Simulation summary

Calculations on HfTiGe in I4/mmm, #139 with SevenNet-l3i5 (machine-learned potential) yield a unit cell volume (12 atoms) of 214.5 Å³.
With r²SCAN, we obtain for Zr2PdNi3Al2 in P3m1, #156 a cell volume V of 121.2 Å³ and a number of atoms in the cell of 8.
With r2SCAN+D4, we obtain for P2O2F4 in P2_1, #4 a cell volume V (16 atoms) of 239.8 Å³ and a volume per atom of 14.99 Å³.
With PET-OMat-S (machine-learned potential), we obtain for pyrite-type GeN2 in Pa-3, #205 a cell volume V of 106.6 Å³ and a number of formula units Z of 4.
With PBEsol, we obtain for full-Heusler TiNi2Sn a cell volume (Z = 4) of 220.2 Å³ and a volume per atom of 13.76 Å³.
With r²SCAN, we obtain for KCoF3 in P4/mmm, #123 a cell volume V of 65.61 Å³ and a number of formula units Z of 1.
Calculations on Mg2ZrLi in P4/mmm, #123 with mBEEF yield a conventional cell volume of 83.55 Å³ and a number of atoms in the cell of 4.
Calculations on AlTaO4 in Cmmm with PBEsol yield a volume of the unit cell of 124.0 Å³, a number of formula units Z of 2 and a volume per atom of 10.34 Å³.